{"compound": "NiPt5Al2", "space_group": "I4/mmm", "method": "DFT (PBEsol)", "bulk modulus B0 [GPa]": 243}
{"compound": "La2Ag2GeSi", "space_group": "P-6m2", "method": "r2SCAN meta-GGA", "bulk modulus B0 [GPa]": 78}
{"compound": "FeB2O4", "space_group": "P-1, No. 2", "method": "r2SCAN+U", "bulk modulus B0 [GPa]": 177}
{"compound": "La3Fe2In3", "space_group": "C2/m, No. 12", "method": "r2SCAN meta-GGA", "bulk modulus B0 [GPa]": 53}
{"compound": "In2CrS4", "space_group": "Imma, No. 74", "method": "r2SCAN meta-GGA", "bulk modulus B0 [GPa]": 74}
{"compound": "CaY2S4", "space_group": "Pnma, No. 62", "method": "r2SCAN meta-GGA", "bulk modulus B0 [GPa]": 66}
{"compound": "Na2Zn2O3", "space_group": "P43212, No. 96", "method": "r2SCAN meta-GGA", "bulk modulus B0 [GPa]": 87}
{"compound": "Nb5Ge3", "space_group": "I4/mcm", "method": "r2SCAN meta-GGA", "bulk modulus B0 [GPa]": 190}
{"compound": "YSc5Pd6", "space_group": "Cmmm, No. 65", "method": "r2SCAN meta-GGA", "bulk modulus B0 [GPa]": 115}
{"compound": "ZrAuCu", "space_group": "I4mm, No. 107", "method": "DFT (PBEsol)", "bulk modulus B0 [GPa]": 155}
{"compound": "Sr2HfO4", "space_group": "I4/mmm, No. 139", "system": "pressurized to 15 GPa", "method": "MACE-MPA-0+D3(BJ) (machine-learned potential)", "bulk modulus B0 [GPa]": 198}
{"compound": "Ti2CrMn2Fe", "space_group": "C2/m, No. 12", "method": "DFT (PBEsol)", "bulk modulus B0 [GPa]": 210}
{"compound": "cubic spinel CdIn2O4", "method": "r2SCAN meta-GGA", "bulk modulus B0 [GPa]": 147}
{"compound": "BaPd(PO4)2", "space_group": "R-3, No. 148", "method": "r2SCAN meta-GGA", "bulk modulus B0 [GPa]": 69}
{"compound": "Pt5Cu", "space_group": "C2/m, No. 12", "method": "DFT (PBEsol)", "bulk modulus B0 [GPa]": 268}
{"compound": "EuF2", "space_group": "Fm-3m, No. 225", "method": "HSE06+D3", "bulk modulus B0 [GPa]": 75, "experimental value": "bulk modulus 64.4 GPa (fluorite, 300 K, adiabatic, ultrasonic pulse)"}